Calculations on CoMgO$_{2}$ (P3m1) with rigid-ion Morse (force field) (remark: not the ground state) yield a unit cell volume (8 atoms) of 96.19 Å³.
Calculations on F$_{4}$PbPd (I4/mcm) with MACE-MPA-0 (machine-learned potential) yield a cell volume (Z = 4) of 396.4 Å³ and a volume per atom of 16.52 Å³.
Calculations on CdCr$_{2}$S$_{4}$ thiospinel with LAK yield a volume of the unit cell (56 atoms) of 1133 Å³.
With r2SCAN meta-GGA, we obtain for Rb2Ag2Cu2TiWS8 (Pma2) a unit cell volume (Z = 2) of 825.3 Å³ and a volume per atom of 25.79 Å³.